Computed values

r2SCAN gives trigonal MgBe2N2 (P-3m1) a M_tot per f.u. of 0.00 Bohr magnetons.

r2SCAN gives monoclinic CuNiF8 (C2) a magnetic moment per formula unit of 1.0 μB.

r2SCANh gives rhombohedral bismuth sulphide (R-3m) a magnetic moment of 0.00 μB per formula unit.

r2SCAN predicts that PdSnBi (F-43m) has a M_tot per f.u. of 0.00 Bohr magnetons.

r2SCAN predicts that hexagonal Ti6RuTe2 (P-62m) has a net magnetic moment of 0.00 μB/formula unit.

r2SCAN predicts that Ba3SiO5 (I4/mcm) has a total spin moment of 0.00 μB per formula unit.

WC predicts that tetragonal cobalt monosilicide (P4/mmm) has a total magnetic moment per formula unit of 0.44 μB.

PBE+U gives orthorhombic RbNiPbO4 (Pnma) a magnetic moment per formula unit of 0.00 μB.

r2SCAN predicts that orthorhombic Ca2NiPd2 (Cmce) has a total magnetic moment of 0.00 μB/formula unit.

PBEsol gives monoclinic MoCrSb4 (P2/m) a net moment per formula unit of 0.00 μB.

r2SCAN+rVV10 predicts that Mg2Al2Se3S2 (P-3m1) has a magnetic moment per formula unit of 0.00 μB.

rMS-RPBEl gives Fe2Al3 (I4/mmm) (remark: doubtful) a total magnetic moment of 0.00 μB/formula unit.

HSE06 predicts that rhombohedral Co3Zn (R-3m) (remark: another spin order may be lower) has a magnetic moment of 5.53 μB per formula unit.

r2SCAN predicts that tetragonal Pt4Ge (I4/mmm) has a M_tot per f.u. of 0.43 Bohr magnetons.

r2SCAN gives MoAl (P4/nmm) a total spin moment of 0.00 μB per formula unit.

r2SCAN+U gives monoclinic CeFe2TiO6 (P2_1/c) a net magnetic moment of 0.00 μB/formula unit.

r2SCAN+rVV10 gives orthorhombic BaAuSn (Imm2) a total magnetic moment of 0.00 μB/formula unit.

r2SCAN gives monoclinic Zr6Ni2N (C2/m) a total magnetization of 0.00 μB per formula unit.

HSE06 gives BaSnIr2O6 (Cmcm) a total magnetic moment of 0.00 μB/formula unit.

r2SCAN gives monoclinic Be4Al5Mo3O16 (Pm) (remark: the magnetic order is undecided) a net moment of 3.00 μB/formula unit.

r2SCAN gives monoclinic Be2In2Te5 (C2) a net moment of 0.00 μB/formula unit.

PBEsol predicts that triclinic KLiMn2O5 (P1) has a magnetic moment per formula unit of 0.00 μB.

optB86b-vdW predicts that hexagonal CsCuSe (P6_3/mmc) has a magnetic moment of 0.00 μB/formula unit.

r2SCAN+rVV10 predicts that monoclinic Sc3SiTe2 (C2/m) has a magnetic moment of 0.00 μB/formula unit.

vdW-DF2 predicts that monoclinic Ca2RhF8 (C2/m) has a total spin moment of 1.00 μB per formula unit.

r2SCAN+rVV10 predicts that triclinic C16H24Cu3N2O22 (P-1) has a total spin moment of 1.00 μB per formula unit.

PBE predicts that K2Mn2O3 (P42/nnm) has a M_tot per f.u. of 0.00 Bohr magnetons.

r2SCAN gives monoclinic FeSbTe (P2_1/c) a total spin moment of 0.00 μB per formula unit.

r2SCAN predicts that EuZnSn (Pnma) has a magnetic moment per formula unit of 7.1 μB.

r2SCAN+rVV10 gives orthorhombic SrCaI4 (Imma) a magnetic moment of 0.00 μB/formula unit.

PBE predicts that tetragonal Mn3Sn2Ge3As6 (I-4) has a net moment of 0.00 μB/formula unit.

PBEsol predicts that tetragonal Sm2SbO2 (I4/mmm) (remark: another spin order may be lower) has a net moment per formula unit of 10.20 μB.